YAl<sub>7</sub>N<sub>8</sub> (Cm) | hybrid DFT (HSE06) | calculated band-gap energy 4.53 eV
In2GaAlTe4 (C2) | hybrid DFT (HSE06) | calculated band-gap energy 0.79 eV
ordered Mg<sub>0.5</sub>Zn<sub>0.5</sub>S (Cmmm) | hybrid DFT (HSE06) | calculated band-gap energy 3.76 eV
Hg<sub>3</sub>SSe<sub>2</sub> (P3m1), +2% uniaxial strain along [0001], other dimensions held | CAM-B3LYP | calculated band-gap energy 2.15 eV
Cs<sub>2</sub>TlAlF<sub>6</sub> (Fm-3m) | hybrid DFT (HSE06) | calculated band-gap energy 6.78 eV
W<sub>2</sub>Ru<sub>3</sub>Ir<sub>3</sub> (Amm2) | SCAN+rVV10 | calculated band-gap energy 0.00 eV
LaRh<sub>4</sub>Sn (F-43m) | DFT (r2SCAN) | calculated band-gap energy 0.00 eV
Sr<sub>2</sub>Te<sub>3</sub>O<sub>8</sub> (C2/c) | hybrid DFT (HSE06) | calculated band-gap energy 5.03 eV
CrRuF6 (R-3) | hybrid DFT (HSE06) | calculated band-gap energy 2.71 eV
ordered Sn<sub>0.5</sub>Ge<sub>0.5</sub>SeS (P1) | TM | calculated band-gap energy 1.77 eV
ordered Na<sub>0.8</sub>Li<sub>0.2</sub>I(100) surface (Immm), 4.4 Å film | HSE12 | calculated band-gap energy 4.82 eV
K<sub>2</sub>CaSi<sub>2</sub>O<sub>5</sub>(CO<sub>3</sub>) (P6<sub>3</sub>22) | hybrid DFT (HSE06) | calculated band-gap energy 5.75 eV
Ba2CaLaTe4 (P2/m) | hybrid DFT (HSE06) | calculated band-gap energy 0.00 eV
Cs<sub>2</sub>Ag<sub>2</sub>ZrS<sub>4</sub> (C222) | hybrid DFT (HSE06) | calculated band-gap energy 3.08 eV
Ac<sub>4</sub>FeAl<sub>3</sub>O<sub>12</sub> (Im-3m) | hybrid DFT (HSE06) | calculated band-gap energy 3.86 eV
Cs<sub>2</sub>TcBr<sub>2</sub>Cl<sub>4</sub> (C2/m) | hybrid DFT (HSE06) | calculated band-gap energy 3.13 eV